Calculated properties

Q: What does r²SCAN give for cubic ordered Ga0.75Al0.25N(110) surface [P-43m] (terminated by Ga2N2 over GaAlN2, from the bulk band edges)?
A: The surface EA is 3.46 eV.

Task: estimate the HSE result for orthorhombic Hg2 S3 Zn1(110) surface [Cmc21] (terminated by HgZnS over S, from the bulk band edges).
Answer: surface EA 4.97 eV

Task: estimate the HSE result for monoclinic F7 Pa1 Rb2(20-1) surface [C2/c] (terminated by a half-occupied layer of F over a half-occupied layer of F and F, from the bulk band edges).
Answer: surface EA 3.86 eV

Q: What does r²SCAN+U give for monoclinic Ce1 Li1 O12 P4(001) surface [C2/c] (terminated by O (out of PO2) over O, PO (out of PO2) and PO, from the bulk band edges)?
A: The surface EA is 4.83 eV.

Q: What does HSE give for the (001) surface of NiSi3P4 [I-42m] (ending in NiSi over 2 P, from the bulk band edges)?
A: The surface EA is 3.71 eV.

Task: estimate the HSE result for the (11-1) surface of InGa3N4 [Cm] (ending in InGaN2 over Ga2N2, from the bulk band edges).
Answer: surface EA 3.29 eV

Task: estimate the GGA-PBEsol result for monoclinic Ga2 N7 Sc5(100) surface [C2/m] (9.8 Å thin film) (remark: doubtful: this method may have relaxed the cell to another structure than the given one).
Answer: surface EA 3.75 eV

Q: What does r²SCAN give for cubic Be3 Se4 Zn1(100) surface [P-43m] (terminated by a half-occupied layer of Be over 2 Se, from the bulk band edges)?
A: The surface EA is 2.64 eV.

Q: What does r²SCAN give for a slab model of the (100) surface of In2 O5 Sr2 (about 14 Å thick, orientation given in the ordered crystal's axes, with barium in place of the outermost strontium)?
A: The EA is 1.63 eV.

Q: What does HSE give for mullite-type Al8O5(BO4)(BO3)3(100) surface (terminated by O (out of 3 O) over O (out of AlO5), a half-occupied layer of Al, O, AlO4 (out of AlO5), 2 O (out of 3 O) and B, from the bulk band edges)?
A: The surface EA is 3.51 eV.

Task: estimate the HSE result for calcium-ferrite-type CaGa2O4(101) surface (terminated by O (out of GaO) over O, Ga (out of GaO) and Ca, from the bulk band edges).
Answer: surface EA 3.29 eV

Q: What does r²SCAN give for orthorhombic As4 Ge1 Zn2(101) surface [Pnma] (terminated by Zn2As over As, from the bulk band edges)?
A: The surface EA is 3.97 eV.

Task: estimate the HSE12s result for the (001) surface of Sr2ZnO3 [C2/c] (11.8 Å film).
Answer: surface EA 1.86 eV

Q: What does HSE give for monoclinic Ba6 S3 Se2 Te1(100) surface [C2/m] (terminated by BaSeS over Ba, from the bulk band edges)?
A: The surface EA is 2.01 eV.

Q: What does r²SCAN give for orthorhombic Co1 O4 Pd1 Zn1(011) surface [Imma] (terminated by a half-occupied layer of Pd over Zn, from the bulk band edges)?
A: The surface EA is 4.51 eV.

Q: What does r²SCAN give for trigonal Bi1 O6 Ru2(0001) surface [P-31m] (terminated by Bi over 3 O, from the bulk band edges)?
A: The surface EA is 2.63 eV.